DFT results

crystal, symmetry, method, remark, result
Ga2At3, I41/amd, LDA, -, volume of the conventional unit cell (20 atoms) 693.9 Å³
Ge4Se3S, Cm, PBEsol, -, volume of the conventional unit cell 420.0 Å³; number of atoms in the cell 16
LuPdZn, P-62m, r²SCAN, -, volume of the conventional unit cell (9 atoms) 167.0 Å³
α-cristobalite-like carbon dioxide, No. 92, PET-MAD-S 1.6 (machine-learned potential), -, volume of the conventional unit cell 89.48 Å³; number of formula units Z 4
Co7Ge, No. 25, PBEsol, -, volume of the conventional unit cell 85.83 Å³; number of atoms in the cell 8
VCoSi, No. 166, HSE06, -, "volume of the conventional unit cell (hexagonal axes, 18 atoms) 235.4 Å³; volume per atom 13.08 Å³"
Ti2O3(C2O4), No. 12, r2SCAN+rVV10, -, volume of the conventional unit cell 254.3 Å³; number of formula units Z 2
CaScNi3Si4, No. 38, r²SCAN, -, volume of the conventional unit cell (36 atoms) 538.2 Å³
VCo, No. 221, r²SCAN, -, volume of the conventional unit cell 24.08 Å³; number of atoms in the cell 2
TiTa2VC2, Pm, r²SCAN, -, volume of the conventional unit cell 76.82 Å³; number of atoms in the cell 6
MgSiN2 (magnesium silicon nitride), No. 156, LDA, -, volume of the conventional unit cell 42.75 Å³; number of atoms in the cell 4
HfZr5C6, No. 191, r²SCAN, -, volume of the conventional unit cell 163.1 Å³; number of atoms in the cell 12
VMn2Tl, Fm-3m, MACE-MPA-0 (machine-learned potential), -, volume of the conventional unit cell 244.2 Å³; number of atoms in the cell 16
RhIrO4, No. 65, MACE-MPA-0 (machine-learned potential), -, volume of the conventional unit cell 132.4 Å³; number of atoms in the cell 12
La2Y2O4I3Br, No. 107, MACE-MPA-0+D3(BJ) (machine-learned potential), -, volume of the conventional unit cell (24 atoms) 568.5 Å³
SbOF, P21, r2SCAN+rVV10, -, volume of the conventional unit cell (12 atoms) 196.0 Å³; volume per atom 16.33 Å³
MnCo2Cu4Pt, Fmm2, PBEsol, -, volume of the conventional unit cell (32 atoms) 381.9 Å³
HgPb2ZnSeTe3, Pmm2, LDA, -, volume of the conventional unit cell 277.8 Å³; number of formula units Z 1
SnGeS2, No. 160, PET-OMAD-S (machine-learned potential), -, volume of the conventional unit cell (hexagonal axes) 256.4 Å³; number of atoms in the cell 12
GaB4P5, No. 8, PBE, -, volume of the conventional unit cell (Z = 2) 265.1 Å³
Nb6Mn7, No. 166, PBEsol, -, "volume of the conventional unit cell (hexagonal axes, Z = 3) 533.1 Å³; volume per atom 13.67 Å³"
Y2O3 (yttria), No. 60, PBEsol, -, volume of the conventional unit cell (20 atoms) 276.7 Å³; volume per atom 13.83 Å³
GeSiO4, Cmmm, PET-OMAD-S (machine-learned potential), -, volume of the conventional unit cell 103.4 Å³; number of formula units Z 2
Ti2Fe5, No. 191, PBE, -, volume of the conventional unit cell 89.11 Å³; number of formula units Z 1; volume per atom 12.73 Å³
MoWSe4, No. 187, rev-vdW-DF2, -, volume of the conventional unit cell (6 atoms) 123.6 Å³
Sc2Ru4GaIn, No. 123, PET-MAD-S 1.6 (machine-learned potential), -, volume of the conventional unit cell 124.6 Å³; number of formula units Z 1; volume per atom 15.57 Å³
Mg2Zn3S4Se, R3m, PBEsol, -, volume of the conventional unit cell (hexagonal axes) 634.4 Å³; number of atoms in the cell 30; volume per atom 21.15 Å³
PtNi5Si6, No. 25, PET-OMat-S (machine-learned potential), doubtful, volume of the conventional unit cell (Z = 1) 146.2 Å³
Ge2HfTiO6, No. 225, r²SCAN, -, volume of the conventional unit cell 496.4 Å³; number of formula units Z 4
FeRh4ZnGa2, P4/mmm, r²SCAN, -, volume of the conventional unit cell 106.9 Å³; number of atoms in the cell 8
TaPb2CGe2, No. 156, PBE, -, volume of the conventional unit cell 137.9 Å³; number of atoms in the cell 6
Co2N (dicobalt nitride), No. 58, LDA, -, volume of the conventional unit cell (Z = 2) 51.67 Å³